Calculated properties

BiSnTi6 [Pm-3, No. 200] was studied in r2SCAN meta-GGA, where its optical absorption per unit volume of a small spherical particle in water between 400 and 700 nm equals 16 μm²/μm³ and its optical absorption per unit volume of a small spherical particle in water between 700 and 1350 nm equals 4.6 μm²/μm³. CeCl6KPb [P-31c, No. 163] was studied in r2SCAN+U, where its ΔH_f equals -2.14 eV atom⁻¹. Within r2SCAN meta-GGA, BiO6RhRu [P42nm, No. 102] is found to have a minimum ruthenium–oxygen bond distance d_min of 1.96 Å, a minimum rhodium–oxygen bond distance d_min of 2.01 Å and a minimum bismuth–oxygen bond distance d_min of 2.15 Å. The (001) surface of C6H16Ag2Cl4N2 [P21/c] (ending in Cl over H, from the bulk band edges) was studied in HSE06 hybrid DFT, where its E_vac − E_CBM equals 2.76 eV. Within r2SCAN meta-GGA, Cr2PdV3 [P4/mmm, No. 123] is found to have an imaginary part of the dielectric constant due to interband transitions at 0.5 eV of 91, an imaginary part of the dielectric constant due to interband transitions at 0.75 eV of 62, an imaginary part of the dielectric constant due to interband transitions at 1 eV of 41, an imaginary part of the dielectric constant due to interband transitions at 1.25 eV of 30, an imaginary part of the dielectric constant due to interband transitions at 1.5 eV of 29 and an imaginary part of the dielectric constant due to interband transitions at 2 eV of 25. CuInO2(11-20) [R-3m] with a SiGe(110) [F-43m] overlayer, coincidence cell 2 was studied in r2SCAN+rVV10, where its work of separation (WoS) equals 2.15 J/m2, its shortest interatomic distance across the interface equals 1.67 Å and its interface dipole barrier equals 1.18 eV. Within r2SCAN+rVV10 and r2SCAN, ClLaSe [Pnma, No. 62] is found to have a Fröhlich coupling constant α for electrons of 1.82, a polaron binding energy for electrons of 49 meV, a m*_pol (electron) of 0.90 m₀, a hole–LO-phonon Fröhlich coupling α_h of 2.19, a binding energy of the hole polaron of 60 meV and a polaron effective mass m_p* (holes) of 1.3 m₀. Within r2SCAN+SOC, a Cd-on-In substitution (CdIn) in InNNi3 [Pm-3m, No. 221] (1 in 8) is found to have a D(E) averaged from about 0.4 eV below to about 0.4 eV above E_F of 0.443 states/eV per atom. Within GGA-PBEsol, MgPbSe2 [Pmc21, No. 26] (on the lattice of PbCdSe2) is found to have a strong-absorption onset (α = 10 μm⁻¹) of 2.334 eV, a R at 589 nm of 30.93 %, an optical constant n at 589 nm of 3.503, an imaginary part of the refractive index at 589 nm of 0.099, an optical constant n at 193 nm of 1.442 and an imaginary part of the refractive index at 193 nm of 1.872. TiTa3Co2 [Fmm2] was studied in r2SCAN meta-GGA, where its average atomic basin volume of titanium from Bader analysis equals 10.4 Å^3, its average atomic basin volume of tantalum from Bader analysis equals 16.8 Å^3 and its average atomic basin volume of cobalt from Bader analysis equals 14.8 Å^3. LaAu4Sn6 [I-42m] was studied in r2SCAN meta-GGA, where its CIELAB lightness L* equals 84, its CIELAB a* equals 0.00, its b* equals 0.00 and its C* value in CIELAB color space equals 0.00. Ba5N6Si2 [P212121, No. 19] was studied in r2SCAN meta-GGA (remark: signs depend on the cell's orientation), where its electronic EO coefficient r63^el equals 0.80 pm/V, its electronic EO coefficient r41^el equals 0.76 pm/V and its electronic EO coefficient r52^el equals 0.72 pm/V. Within r2SCAN+rVV10, CdPSb [C2, No. 5] (at 600 K) is found to have a force from third-order IFCs as % of that from second-order IFCs at classical thermal displacements of 27, a % of heat-carrying phonon scattering from 4ph processes of 17 and an off-diagonal contribution to lattice thermal conductivity in percent of 8. Within r2SCAN meta-GGA, Y2Ga3 [Cmcm] is found to have a convex hull distance ΔE_hull of 0.0 meV per atom, an E_coh per atom of 4.12 eV atom⁻¹ and a density of 5.81 g/cm3. Within r2SCAN meta-GGA, CsGd2O4Rb [P-6m2, No. 187] is found to have a hole effective mass in the ab plane of 5.4 m₀ and an effective hole mass along the crystallographic c axis of 17 m₀. Nb2Se3Te [P-6m2, No. 187] was studied in HSE06+D3(BJ), where its K_0 equals 58 GPa.